Simulation summary

Compound & Space group & Method & Energy relative to the Pccn structure [meV/atom] \\
\hline
Sb2O3 & Pmmn & rev-vdW-DF2 & 178.8 \\